Calculated properties

formula  symmetry  functional  N<sub>v</sub>*K* (holes, G_0W_0)  minimum directional hole effective mass (G₀W₀) [m0]  maximum directional hole effective mass (G₀W₀) [m0]  assured p-type complexity factor calculated with G0W0  assured hole density-of-states effective mass (G0W0) [m0]
ordered In<sub>0.75</sub>Al<sub>0.25</sub>Sb  P-43m, No. 215  G0W0@r2SCAN  2.0  0.36  0.36  2.0  0.57